Computed values

When Hg2SiO4 in I41/a is calculated with DFT-HSE06, the unit cell volume (Z = 4) is 514.9 Å³ and the volume per atom is 18.39 Å³.

We ran MS-PBEl on C16 NiZr2 in I4/mcm and found that its unit cell volume is 218.3 Å³ and its number of formula units Z is 4.

We ran r2SCAN+D4 on La5Au2Bi3Sb2 in I4/mmm and found that its cell volume is 768.7 Å³ and its number of atoms in the cell is 24.

When SnGeSi6 in Cm is calculated with optB86b-vdW, the cell volume V (16 atoms) is 358.1 Å³.

When ZrPd4Te5Se5 in P3m1 is calculated with vdW-DF-cx, the cell volume is 350.2 Å³, the number of atoms in the cell is 15 and the volume per atom is 23.35 Å³.

When antiperovskite Ba3SnO in Pm-3m is calculated with DFT-r2SCAN, the unit cell volume is 163.6 Å³ and the number of atoms in the cell is 5.

When In3GaPAs2Sb in Pm is calculated with DFT-PBE, the cell volume (8 atoms) is 235.3 Å³ and the volume per atom is 29.42 Å³.

When CeRuSi2 in P21/m is calculated with DFT-r2SCAN, the volume of the unit cell (Z = 2) is 147.7 Å³.

When In2GaB6 in R-3m is calculated with DFT-PBEsol, the unit cell volume (hexagonal axes, Z = 3) is 291.5 Å³.

When Mg2CdSe3 in C2/m is calculated with MACE-MPA-0 (machine-learned potential), the unit cell volume is 525.2 Å³, the number of atoms in the cell is 24 and the volume per atom is 21.88 Å³.

We ran DFT-r2SCAN on KLi2AcBi2 in P-3m1 and found that its unit cell volume is 192.3 Å³ and its number of formula units Z is 1.

When LiTa3Si6N12 in P63/mcm is calculated with DFT-r2SCAN, the conventional cell volume (Z = 2) is 472.6 Å³.

We ran mBEEF on SnSi5 in P3m1 and found that its unit cell volume is 132.9 Å³, its number of formula units Z is 1 and its volume per atom is 22.15 Å³.

When Nb2Mo2Se3Te5 in P3m1 is calculated with rev-vdW-DF2, the conventional cell volume is 289.2 Å³, the number of formula units Z is 1 and the volume per atom is 24.10 Å³.

When TaRh2Al in P4/mmm is calculated with optB88-vdW, the unit cell volume (Z = 1) is 58.75 Å³.

When Cs6OS2 in Fm-3m is calculated with r2SCAN+rVV10, the cell volume V (Z = 4) is 1269 Å³.

We ran DFT-PBEsol on TiNiCu2 in P21/m and found that its unit cell volume (8 atoms) is 97.52 Å³ and its volume per atom is 12.19 Å³.

When Sn2Ge2STe3 in R3m is calculated with DFT-PBEsol, the unit cell volume (hexagonal axes) is 642.4 Å³ and the number of formula units Z is 3.

When epsilon-iron monosilicide in P213 is calculated with DFT-PBEsol, the unit cell volume (Z = 4) is 85.53 Å³.

We ran DFT-r2SCAN on Co2MnGe in Cmcm and found that its unit cell volume (Z = 4) is 185.9 Å³.

When LiFe2RuO6 in R3 is calculated with r2SCAN+rVV10, the unit-cell volume (hexagonal axes, Z = 3) is 293.4 Å³.

When 2H-barium cobaltite is calculated with DFT-r2SCAN, the unit cell volume (10 atoms) is 130.4 Å³ and the volume per atom is 13.04 Å³.

We ran MS2 on fct iron platinum and found that its cell volume V is 27.19 Å³ and its number of formula units Z is 1.

We ran BLYP on IrSi2 in Fm-3m and found that its conventional cell volume (12 atoms) is 198.0 Å³.